Simulation summary

With r²SCAN+rVV10, we obtain for hexagonal Ho(0001) on an orthorhombic YScO₃(110) substrate a shortest interatomic distance across the interface of 2.15 Å and an interface dipole Δ of 0.42 eV.